{"compound": "CrMnFe4As2", "space_group": "#11", "method": "r²SCAN", "volume of the unit cell (Z = 2) [Å³]": 223.5}
{"compound": "Bi4ZnO9", "space_group": "P2/c", "method": "r²SCAN", "unit cell volume (28 atoms) [Å³]": 403.8, "volume per atom [Å³]": 14.42}
{"compound": "V3Co3SnGeSi2", "space_group": "Pm", "method": "PET-OMat-S (machine-learned potential)", "unit-cell volume [Å³]": 143.5, "number of atoms in the cell": 10}
{"compound": "ordered AlP0.5As0.5", "space_group": "#160", "method": "GGA-PBE", "unit cell volume (hexagonal axes, 12 atoms) [Å³]": 266.6, "volume per atom [Å³]": 22.22}